CsMo35Sb14P28 (P-6, no. 174); r2SCAN+rVV10; cell volume V (Z = 1) 1494 Å³
Zn3AsI3 (Pm, no. 6); PET-OMAD-S (machine-learned potential); unit cell volume (Z = 1) 211.1 Å³; volume per atom 30.15 Å³
La2ScSn2 (Immm, no. 71); HSE; unit cell volume (10 atoms) 305.6 Å³
Sr2AgZn (P4/mmm, no. 123); LDA; volume of the conventional unit cell (4 atoms) 106.6 Å³
BaZnBiSb (I4/mmm, no. 139); PET-OMat-S (machine-learned potential); unit cell volume 512.9 Å³; number of formula units Z 4; volume per atom 32.05 Å³
Li4RuO4 (C2/m, no. 12); r²SCAN; volume of the conventional unit cell 184.5 Å³; number of formula units Z 2
Rb2PdI6 (I4/m, no. 87); r²SCAN; unit cell volume (Z = 2) 722.2 Å³; volume per atom 40.12 Å³
Pd3Ag (Cmmm, no. 65); BEEF-vdW; unit cell volume (8 atoms) 130.8 Å³
Cu2SiS3 (Imm2, no. 44); optB88-vdW; cell volume V (12 atoms) 217.3 Å³; volume per atom 18.11 Å³
Au2Si3Bi (P1, no. 1); r²SCAN; conventional cell volume 1599 Å³; number of formula units Z 12
Be10O7N2 (R3m, no. 160); GGA-PBE; conventional cell volume (hexagonal axes, 57 atoms) 399.6 Å³
Fe2P-type Pt2Ge; GGA-PBEsol; cell volume (9 atoms) 136.9 Å³; volume per atom 15.21 Å³
BeAu2I3Br (Cm); SevenNet-l3i5 (machine-learned potential); unit cell volume (Z = 2) 523.3 Å³
ThNiPb (F-43m, no. 216); r2SCAN+rVV10; cell volume 287.2 Å³; number of formula units Z 4; volume per atom 23.93 Å³
Sc4RuRh3 (Pmmm); r²SCAN; conventional cell volume 131.5 Å³; number of formula units Z 1; volume per atom 16.44 Å³
Cs2Cd2SnSb (P4mm, no. 99); r²SCAN; unit-cell volume (6 atoms) 223.0 Å³